{"compound": "orthorhombic Sn3Te2Se", "space_group": "Pnma, No. 62", "method": "r2SCAN+rVV10", "cell volume V (24 atoms) [Å³]": 735.6, "volume per atom [Å³]": 30.65}
{"compound": "spinel CdGa2O4", "space_group": "Fd-3m", "method": "SevenNet-0 (machine-learned potential)", "volume of the unit cell [Å³]": 668.9, "number of formula units Z": 8, "volume per atom [Å³]": 11.94}
{"compound": "fluorite-type SiO2", "method": "DFT-LDA", "unit cell volume (12 atoms) [Å³]": 93.27}
{"compound": "orthorhombic Na2ZnS2", "space_group": "Ibam, No. 72", "method": "HSE", "cell volume [Å³]": 425.8, "number of formula units Z": 4}
{"compound": "Hg(IO3)2", "space_group": "P21", "method": "r2SCAN+rVV10", "unit-cell volume (18 atoms) [Å³]": 283.1, "volume per atom [Å³]": 15.73}
{"compound": "rhombohedral MgAl10O16", "space_group": "R3m, No. 160", "method": "r²SCAN", "unit cell volume (hexagonal axes, 81 atoms) [Å³]": 752.5}
{"compound": "rhombohedral RbPtF6", "space_group": "R-3m, No. 166", "method": "GGA-PBEsol", "cell volume V (hexagonal axes, Z = 3) [Å³]": 394.7}
{"compound": "cubic SrCaAgAs", "space_group": "F-43m, No. 216", "method": "GGA-PBEsol", "unit-cell volume (16 atoms) [Å³]": 401.0, "volume per atom [Å³]": 25.06}
{"compound": "monoclinic MoB2O6", "space_group": "C2, No. 5", "method": "HSE", "unit cell volume (Z = 10) [Å³]": 1498, "volume per atom [Å³]": 16.64}
{"compound": "HgZn3SSe3", "space_group": "Cm", "method": "r2SCAN50+SOC", "cell volume [Å³]": 369.4, "number of formula units Z": 2}
{"compound": "monoclinic Ba2DyNpO6", "space_group": "C2/m, No. 12", "method": "r²SCAN", "conventional cell volume [Å³]": 327.0, "number of formula units Z": 2, "volume per atom [Å³]": 16.35}
{"compound": "rhombohedral Bi3SbTe6", "space_group": "R3m, No. 160", "method": "vdW-DF-cx", "unit-cell volume (hexagonal axes, 30 atoms) [Å³]": 1030}
{"compound": "orthorhombic Mo3Rh", "space_group": "Immm, No. 71", "method": "r2SCAN+SOC", "cell volume V (8 atoms) [Å³]": 122.0}
{"compound": "orthorhombic In4S4TeSe", "space_group": "Imm2, No. 44", "method": "HSE", "unit cell volume (20 atoms) [Å³]": 642.6, "volume per atom [Å³]": 32.13}
{"compound": "Na2GaAlO4", "space_group": "I-4", "method": "mBEEF", "volume of the unit cell [Å³]": 200.7, "number of formula units Z": 2}
{"compound": "trigonal BaCaMg4Bi4", "space_group": "P-3m1, No. 164", "method": "r²SCAN", "unit-cell volume (10 atoms) [Å³]": 321.8}
{"compound": "tetragonal TiCoAl5", "space_group": "P4/mmm, No. 123", "method": "MACE-MPA-0 (machine-learned potential)", "conventional cell volume (7 atoms) [Å³]": 106.3}
{"compound": "tetragonal Ti7Rh10Ga3", "space_group": "P4/mmm, No. 123", "method": "r²SCAN", "unit-cell volume (Z = 1) [Å³]": 286.0}
{"compound": "orthorhombic IrSn", "space_group": "Cmcm, No. 63", "method": "r²SCAN", "cell volume V (8 atoms) [Å³]": 155.9}
{"compound": "dhcp Al", "method": "PET-MAD-S 1.6 (machine-learned potential)", "unit cell volume (4 atoms) [Å³]": 63.95}
{"compound": "hexagonal Ta2Nb2AuC3", "space_group": "P6_3/mmc, No. 194", "method": "r²SCAN", "unit cell volume [Å³]": 208.6, "number of formula units Z": 2}
{"compound": "trigonal La2Al2PbGe3", "space_group": "P3m1, No. 156", "method": "GGA-PBEsol", "unit cell volume (Z = 1) [Å³]": 194.5}
{"compound": "AgCuBr2", "space_group": "R3m", "method": "GGA-PBE", "volume of the conventional unit cell (hexagonal axes, Z = 3) [Å³]": 326.3, "volume per atom [Å³]": 27.19}
{"compound": "monoclinic Nb5Sb2Te2", "space_group": "C2/m, No. 12", "method": "r2SCAN+rVV10", "volume of the unit cell [Å³]": 387.5, "number of atoms in the cell": 18}